Computed values

formula  symmetry  method  sliding barrier ΔE$_{slide}$ [meV Å⁻²]  interlayer slip barrier (harder-to-shear interface if there are two) [meV Å⁻²]
rhombohedral BaPtRa  R-3m, #166  r2SCAN+rVV10  0.98  1.16
rhombohedral HgS$_4$W$_2$  R32, #155  r2SCAN+rVV10  0.15  0.15
monoclinic AgMnP$_2$S$_6$  C2, #5  r2SCAN+rVV10  1.39  1.39
orthorhombic TaTe$_5$  Cmcm, #63  r2SCAN+D4  3.71  3.71